Calculated properties

Within DFT-PBE, CdHgO<sub>2</sub> [P4/mmm, #123] is found to have a unit cell volume of 57.05 Å³ and a number of formula units Z of 1.
Within DFT (r2SCAN), Ba(BH4)2 [Fm-3m] is found to have a volume of the unit cell of 417.6 Å³ and a number of formula units Z of 4.
Au3InBi [P3m1] was studied in DFT-PBEsol, where its unit cell volume (5 atoms) equals 112.1 Å³.
Within MACE-MPA-0 (machine-learned potential), Ti<sub>2</sub>CoIr<sub>2</sub>CuGa<sub>2</sub> [P-4m2, #115] is found to have a cell volume (8 atoms) of 111.7 Å³ and a volume per atom of 13.96 Å³.
Within DFT (r2SCAN), Sc6MgIn5 [Immm] is found to have a cell volume V of 535.2 Å³ and a number of atoms in the cell of 24.
Within HSEsol, Ga7Re(BF4)8 [P1] is found to have a unit cell volume of 745.4 Å³ and a number of formula units Z of 1.
Ca<sub>5</sub>Al<sub>2</sub>Bi<sub>6</sub> [Pbam, #55] was studied in DFT (r2SCAN), where its unit cell volume (26 atoms) equals 805.7 Å³.
GaAl<sub>2</sub>NP<sub>2</sub> [P3m1, #156] was studied in PET-OMAD-S (machine-learned potential), where its conventional cell volume (6 atoms) equals 101.1 Å³.
Within DFT-PBE, TiMo [Cmmm, #65] is found to have a conventional cell volume of 63.85 Å³ and a number of formula units Z of 2.
C3NH5Br [P-1] was studied in HSE06+D3, where its cell volume equals 216.1 Å³ and its number of formula units Z equals 2.
Ca2ThS4 [Cmmm] was studied in DFT-PBEsol, where its unit cell volume (Z = 2) equals 371.9 Å³.
Within DFT (r2SCAN), Ti5Nb [Amm2] is found to have a unit cell volume of 210.6 Å³ and a number of formula units Z of 2.